First-principles data

With EAM (force field), we obtain for AlCuCo₂ [P3m1] a volume of the conventional unit cell of 49.41 Å³ and a number of formula units Z of 1.

With DFT-PBE, we obtain for Lu6Ni2Sn [Immm] a cell volume V of 854.6 Å³, a number of formula units Z of 4 and a volume per atom of 23.74 Å³.

Calculations on GaZn₂PN₄ [Pmn2₁] with DFT-PBEsol yield a unit cell volume (16 atoms) of 169.1 Å³.

Calculations on Rb2TaNbO6 [R3m] with DFT-r2SCAN yield a volume of the conventional unit cell (hexagonal axes) of 405.3 Å³ and a number of atoms in the cell of 30.

Calculations on ZrHf₃N₄ [Pm-3m] with DFT-PBE yield a unit-cell volume of 94.80 Å³, a number of formula units Z of 1 and a volume per atom of 11.85 Å³.

Calculations on CuLi₂O₂ [Immm] with DFT-PBEsol yield a unit cell volume of 97.34 Å³, a number of atoms in the cell of 10 and a volume per atom of 9.734 Å³.

With MACE-MPA-0 (machine-learned potential), we obtain for Ru3Ga4 [C2/m] a unit cell volume (14 atoms) of 248.7 Å³.

Calculations on Ti₂HoLaO₅S₂ [I4mm] with r2SCANh yield a volume of the unit cell of 337.5 Å³, a number of atoms in the cell of 22 and a volume per atom of 15.34 Å³.

Calculations on InSc₂N₃ [P4/mmm] with DFT-PBEsol yield a unit cell volume (12 atoms) of 139.8 Å³.

Calculations on BiCuS₂ [P4/mmm] with PET-OMat-S (machine-learned potential) yield a volume of the conventional unit cell of 84.02 Å³ and a number of atoms in the cell of 4.

Calculations on B3PAsSb [Cm] with PET-OMAD-S (machine-learned potential) yield a volume of the unit cell (12 atoms) of 169.2 Å³ and a volume per atom of 14.10 Å³.

Calculations on Mg2Al2S2Se3 [P-3m1] with DFT (LDA) yield a volume of the conventional unit cell of 193.2 Å³ and a number of formula units Z of 1.